{"compound": "Al1 Fe1 Pt1 Ti1", "space_group": "F-43m", "method": "r2SCAN", "energy above hull (E_hull) [meV per atom]": 0.0, "atomisation energy per atom [eV atom⁻¹]": 5.42, "density of states at the Fermi energy [per eV per atom]": 0.31, "band value of the electronic specific heat coefficient [mJ/(mol K²)]": 2.92, "ρ [g/cm3]": 9.73, "DFT+SOC formation energy [eV atom⁻¹]": -0.758}
{"compound": "Fe1 Ti4 Zn1", "space_group": "P4/mmm", "method": "r2SCAN", "energy above hull (E_hull) [meV per atom]": 20, "atomisation energy per atom [eV atom⁻¹]": 4.29, "density of states at the Fermi energy [per eV per atom]": 0.59, "band value of the electronic specific heat coefficient [mJ/(mol K²)]": 8.40, "ρ [g/cm3]": 5.75}
{"compound": "Li2 P3 S1 Sc3", "space_group": "P3m1", "method": "a learned potential, harmonic, on a structure that the potential relaxed and DFT didn't", "ω_upper/ω_lower of the lowest phonon gap (MLIP, 1 if none)": 1, "zero-point energy from a machine-learned potential [meV per atom]": 50.9, "vibrational entropy at 298 K by a learned potential [J/(mol K)]": 195.3}
{"compound": "CuZn2F6", "space_group": "P21/c", "method": "r2SCAN", "CV at 50 K [J/(mol K)]": 36.9, "CV at 100 K [J/(mol K)]": 97.2, "CV at 200 K [J/(mol K)]": 166.5, "CV at 298 K [J/(mol K)]": 193.5, "CV at 600 K [J/(mol K)]": 216.0, "CV at 1000 K [J/(mol K)]": 221.4}
{"compound": "As2 Ge1 Sc4 Se1", "space_group": "P2/m", "method": "r2SCAN", "energy above hull (E_hull) [meV per atom]": 15, "atomisation energy per atom [eV atom⁻¹]": 5.04, "density of states at the Fermi energy [per eV per atom]": 0.15, "band value of the electronic specific heat coefficient [mJ/(mol K²)]": 2.88, "ρ [g/cm3]": 4.84}
{"compound": "ordered Hf₀.₅Ti₁.₅Pd", "space_group": "P4mm", "method": "r2SCAN", "energy above hull (E_hull) [meV per atom]": 13, "atomisation energy per atom [eV atom⁻¹]": 5.22, "density of states at the Fermi energy [per eV per atom]": 0.61, "band value of the electronic specific heat coefficient [mJ/(mol K²)]": 4.35, "ρ [g/cm3]": 8.83, "DFT+SOC formation energy [eV atom⁻¹]": -0.456}
{"compound": "Fe6 Ga1 Sn1", "space_group": "P-6m2", "system": "fixed Fe₆GaGe cell", "method": "PBEsol+DMFT", "coefficient of the T-linear term in the electronic heat capacity [mJ/(mol K²)]": 214.72}
{"compound": "Ca4 Mg3", "space_group": "P6/mmm", "method": "r2SCAN", "energy above hull (E_hull) [meV per atom]": 58, "atomisation energy per atom [eV atom⁻¹]": 1.95, "density of states at the Fermi energy [per eV per atom]": 0.84, "band value of the electronic specific heat coefficient [mJ/(mol K²)]": 13.79, "ρ [g/cm3]": 1.65}
{"compound": "LiTlInCl6", "space_group": "P312", "method": "r²SCAN+rVV10", "energy above hull (E_hull) [meV per atom]": 68, "atomisation energy per atom [eV atom⁻¹]": 3.02, "density of states at the Fermi energy [per eV per atom]": 0.06, "band value of the electronic specific heat coefficient [mJ/(mol K²)]": 1.35, "ρ [g/cm3]": 4.04, "DFT+SOC formation energy [eV atom⁻¹]": -1.389}
{"compound": "Ag1 Hf1 Zr2", "system": "(110)-oriented film, ~9 Å thick, outermost Zr replaced by Ti", "method": "PBEsol+DMFT", "coefficient of the T-linear term in the electronic heat capacity [mJ/(mol K²)]": 25.640}
{"compound": "Fe4 Mo1 Ta1", "space_group": "P-3m1", "method": "r2SCAN", "energy above hull (E_hull) [meV per atom]": 94, "atomisation energy per atom [eV atom⁻¹]": 5.35, "density of states at the Fermi energy [per eV per atom]": 0.79, "band value of the electronic specific heat coefficient [mJ/(mol K²)]": 11.10, "ρ [g/cm3]": 10.45, "DFT+SOC formation energy [eV atom⁻¹]": 0.022}
{"compound": "Al1 Cu2 Ti1", "space_group": "P4/mmm", "method": "PBEsol+DMFT", "coefficient of the T-linear term in the electronic heat capacity [mJ/(mol K²)]": 11.776}
{"compound": "LaZnIn2", "space_group": "Cmcm", "method": "r2SCAN", "energy above hull (E_hull) [meV per atom]": 28, "atomisation energy per atom [eV atom⁻¹]": 3.10, "density of states at the Fermi energy [per eV per atom]": 0.33, "band value of the electronic specific heat coefficient [mJ/(mol K²)]": 3.08, "ρ [g/cm3]": 7.22}
{"compound": "C7H7NO6Zn", "space_group": "C2/c", "method": "r²SCAN+rVV10", "CV at 50 K [J/(mol K)]": 46, "CV at 100 K [J/(mol K)]": 106, "CV at 200 K [J/(mol K)]": 183, "CV at 298 K [J/(mol K)]": 242, "CV at 600 K [J/(mol K)]": 370, "CV at 1000 K [J/(mol K)]": 447}
{"compound": "Gd1 Ni5 Si3", "space_group": "Pnma", "method": "r2SCAN", "energy above hull (E_hull) [meV per atom]": 0.0, "atomisation energy per atom [eV atom⁻¹]": 5.28, "density of states at the Fermi energy [per eV per atom]": 0.46, "band value of the electronic specific heat coefficient [mJ/(mol K²)]": 9.63, "ρ [g/cm3]": 7.66}
{"compound": "Co3Al", "space_group": "Fm-3m", "system": "(110) surface, 5.9 Å film", "method": "PBEsol+DMFT", "coefficient of the T-linear term in the electronic heat capacity [mJ/(mol K²)]": 151.12}
{"compound": "La1 O4 V1", "space_group": "I4₁/a", "method": "r2SCAN", "S_vib at 50 K [J/(mol K)]": 9.0, "S_vib at 100 K [J/(mol K)]": 33.6, "S_vib at 200 K [J/(mol K)]": 84.0, "S_vib at 298 K [J/(mol K)]": 125.4, "S_vib at 600 K [J/(mol K)]": 214.2, "S_vib at 1000 K [J/(mol K)]": 286.2}
{"compound": "Au1 Co6 Y12", "space_group": "Im-3", "method": "r2SCAN", "energy above hull (E_hull) [meV per atom]": 52, "atomisation energy per atom [eV atom⁻¹]": 4.41, "density of states at the Fermi energy [per eV per atom]": 0.84, "band value of the electronic specific heat coefficient [mJ/(mol K²)]": 37.4, "ρ [g/cm3]": 5.96, "DFT+SOC formation energy [eV atom⁻¹]": -0.138}
{"compound": "Co2 La3 Mg3", "space_group": "C2/m", "method": "r2SCAN", "energy above hull (E_hull) [meV per atom]": 100, "atomisation energy per atom [eV atom⁻¹]": 3.31, "density of states at the Fermi energy [per eV per atom]": 0.68, "band value of the electronic specific heat coefficient [mJ/(mol K²)]": 12.88, "ρ [g/cm3]": 4.95}
{"compound": "La1 Ru3 Ta2", "space_group": "P4/mmm", "method": "r2SCAN", "energy above hull (E_hull) [meV per atom]": 13, "atomisation energy per atom [eV atom⁻¹]": 6.83, "density of states at the Fermi energy [per eV per atom]": 0.62, "band value of the electronic specific heat coefficient [mJ/(mol K²)]": 8.70, "ρ [g/cm3]": 12.41, "DFT+SOC formation energy [eV atom⁻¹]": -0.385}
{"compound": "B4 Fe1 Mo3", "space_group": "Pm", "method": "PBEsol+DMFT", "coefficient of the T-linear term in the electronic heat capacity [mJ/(mol K²)]": 39.000}
{"compound": "As2 Co1 Cr1", "space_group": "Pmn2₁", "method": "r2SCAN", "energy above hull (E_hull) [meV per atom]": 48, "atomisation energy per atom [eV atom⁻¹]": 3.75, "density of states at the Fermi energy [per eV per atom]": 0.39, "band value of the electronic specific heat coefficient [mJ/(mol K²)]": 3.68, "ρ [g/cm3]": 7.16}
{"compound": "Al3 Au2 Hf2 Pt1 Zr1", "space_group": "Amm2", "method": "r2SCAN", "energy above hull (E_hull) [meV per atom]": 0.0, "atomisation energy per atom [eV atom⁻¹]": 5.49, "density of states at the Fermi energy [per eV per atom]": 0.30, "band value of the electronic specific heat coefficient [mJ/(mol K²)]": 6.30, "ρ [g/cm3]": 11.48, "DFT+SOC formation energy [eV atom⁻¹]": -0.889}
{"compound": "Te1 Y2", "space_group": "Pnma", "method": "r²SCAN+rVV10", "energy above hull (E_hull) [meV per atom]": 48, "atomisation energy per atom [eV atom⁻¹]": 4.75, "density of states at the Fermi energy [per eV per atom]": 0.70, "band value of the electronic specific heat coefficient [mJ/(mol K²)]": 4.95, "ρ [g/cm3]": 5.89, "DFT+SOC formation energy [eV atom⁻¹]": -1.018}